Computed values

| formula | symmetry | theory | result |
|---|---|---|---|
| NbO₂I | Ama2, no. 40 | r²SCAN+rVV10 | D_calc 5.42 g/cm³; energy relative to competing phases -20 meV/atom; E_coh 5.71 eV atom⁻¹ |
| PdCdO₃ | R3̄, no. 148 | DFT-r2SCAN | D_calc 7.27 g/cm³; energy relative to competing phases 42 meV/atom; E_coh 3.55 eV atom⁻¹ |
| Zn₂AuRh | P4/mmm, no. 123 | DFT-r2SCAN | D_calc 12.43 g/cm³; energy relative to competing phases 23 meV/atom; E_coh 3.33 eV atom⁻¹; N(E_F) 0.32 per eV per atom |
| Co₇Nb₂ | Fmmm, no. 69 | DFT-r2SCAN | D_calc 9.03 g/cm³; energy relative to competing phases 11 meV/atom; E_coh 5.15 eV atom⁻¹; N(E_F) 1.00 per eV per atom |